| composition | ordered moment [μB], lab-measured |
|---|---|
| Mn2P (P-62m, hexagonal, Mn I site, for Mn, 4.2 K) | 0.02 |